DFT results

At the the bands' velocities (r²SCAN, with PBEsol's spin-orbit correction) level, TiGeSb (P4/nmm) shows a plasma energy in r2SCAN, with any correction for spin-orbit coupling of 3.97 eV.